First-principles data

| Formula | Symmetry | Method | Remark | Total magnetic moment [μB per formula unit] |
|---|---|---|---|---|
| La4O4S3 | Amm2, #38 | r2SCAN+rVV10 | - | 0.00 |
| Cs2Co2O5 | P-3c1, #165 | r2SCAN | - | 0.00 |
| Zr7C2 | P-3m1, #164 | r2SCAN | - | 0.00 |
| NbSe2Br2 | C2/m, #12 | rev-vdW-DF2 | - | 0.00 |
| MnCuPd2 | Pmmm, #47 | PBE | not the ground state | 4.42 |
| CrWSb4 | I422, #97 | LDA | another spin order may be lower | 2.18 |
| NbFe3 | Pm-3m, #221 | PBEsol | another spin order may be lower | 2.76 |
| Mg2Mn2S3Se | Cm | r2SCAN | - | 0.00 |
| Ba2Ag2ThTe5 | C2/m, #12 | r2SCAN+rVV10 | - | 0.00 |
| La4Co2Sn5 | C2/m, #12 | r2SCAN | - | 0.00 |
| Zn2SnSb2 | C2/m | r2SCAN+rVV10 | - | 0.00 |
| Ni18Al4GaSi | I4/mmm | r2SCAN | another spin order may be lower | 4.8 |
| GdPt2P2 | P4/nmm, #129 | PBE+U | another spin order may be lower | 7.08 |
| NiSbO(PO4) | P-1 | r2SCAN+U+rVV10 | - | 0.00 |
| ZrBeB4 | Cmmm, #65 | r2SCAN | - | 0.00 |
| EuPO3 | P2_1/c, #14 | r2SCAN | the magnetic order is undecided | 7.0 |
| K2MoF5 | P4/mmm, #123 | r2SCAN+SOC | not the ground state | 3.00 |
| SbAs3Te2S4 | P2_1, #4 | r2SCAN+D4 | - | 0.00 |
| Ba2CrTaO6 | P63/mmc | r2SCAN+U | - | 0.00 |
| MoMnGaC | P-6m2, #187 | r2SCAN | - | 0.00 |
| KW3Se3 | P6_3/m, #176 | r2SCAN+rVV10 | - | 0.00 |
| Ba2AlCr2F11 | P32 | r2SCAN+U | - | 0.00 |
| Ca6MnFe3O12 | C2, #5 | r2SCAN | another spin order may be lower | 0.99 |
| Cd4Te3S | R3m, #160 | r2SCAN | - | 0.00 |